Calculated properties

| compound | space group | method | result |
|---|---|---|---|
| HoPd5As | P4/mmm | r²SCAN | r2SCAN λ⟨ω²⟩ with spin-orbit correction where applied 52 meV²; ω$_{log}$ 13.0 meV |
| Ti6ON | P-31c | r²SCAN | r2SCAN λ⟨ω²⟩ with spin-orbit correction where applied 311 meV²; r2SCAN logarithmically averaged phonon energy ħω_log, with the spin-orbit coupling correction if any 29.3 meV |